First-principles data

With r2SCAN meta-GGA, we obtain for Cs2GaH4Cl (P4/mmm) a volume of the unit cell of 217.0 Å³ and a number of formula units Z of 1. With BLYP, we obtain for Cd2SSe (Pm) a volume of the unit cell of 473.7 Å³, a number of formula units Z of 4 and a volume per atom of 29.61 Å³. Calculations on ZrSn2C3 (Imm2) with DFT-LDA yield a volume of the unit cell (Z = 2) of 186.7 Å³ and a volume per atom of 15.56 Å³. Calculations on CsCl-type rhodium silicide with r2SCAN meta-GGA yield a volume of the unit cell (Z = 1) of 25.72 Å³ and a volume per atom of 12.86 Å³. With r2SCAN meta-GGA, we obtain for CrThS3 (Pnma) a volume of the unit cell (Z = 4) of 416.2 Å³. With rev-vdW-DF2, we obtain for NbMoSe4 (P-3m1) a volume of the unit cell (12 atoms) of 254.5 Å³. Calculations on FrLiPo (P4/nmm) with HSE06 hybrid DFT yield a volume of the unit cell of 235.1 Å³ and a number of atoms in the cell of 6. Calculations on ZnAlBS4 (I-4) with HSE06 hybrid DFT yield a volume of the unit cell of 263.0 Å³, a number of formula units Z of 2 and a volume per atom of 18.79 Å³.